compound & space group & theory & cell volume V [Å³] & number of atoms in the cell \\
\hline
wolframite-type InNbO₄ & - & r2SCAN+rVV10 & 143.9 & 12 \\
BiLaNa₂S₄ & P2/m & r2SCAN & 197.8 & 8 \\